{"compound": "C₂N₂S₂Se", "space_group": "Pnma", "system": "ε_biax = +2.4% in the (001) plane", "method": "HISS", "conduction-band effective mass [m_0]": 0.80}
{"compound": "NbPbRbS₄", "space_group": "P2₁/m", "method": "r2SCAN+rVV10", "conduction-band effective mass [m_0]": 2.40}
{"compound": "BaAg2HfS4", "space_group": "I222", "method": "r2SCAN+rVV10", "conduction-band effective mass [m_0]": 0.78}
{"compound": "InCo₂CsCl₈", "space_group": "R3̄", "method": "r2SCAN+U+rVV10", "conduction-band effective mass [m_0]": 3.30}
{"compound": "TmPm₂Rb₃Se₆", "space_group": "C2/m", "method": "r2SCAN+rVV10", "conduction-band effective mass [m_0]": 0.53}
{"compound": "SbF₃", "space_group": "Ama2", "method": "r2SCAN+rVV10", "conduction-band effective mass [m_0]": 1.60}
{"compound": "Zn2MnPN4", "space_group": "I-42m", "method": "r2SCAN", "conduction-band effective mass [m_0]": 0.45}
{"compound": "InLuFr₂I₆", "space_group": "Fm3̄m", "method": "r2SCAN+D3(BJ)-ATM", "conduction-band effective mass [m_0]": 0.36}